{"compound": "monoclinic La3CoIn", "space_group": "C2/m", "method": "r2SCAN meta-GGA", "E_f [eV per atom]": -0.24}
{"compound": "CsCdHgGaSe4", "space_group": "C2", "method": "SevenNet-0 (machine-learned potential)", "E_f [eV per atom]": -0.64}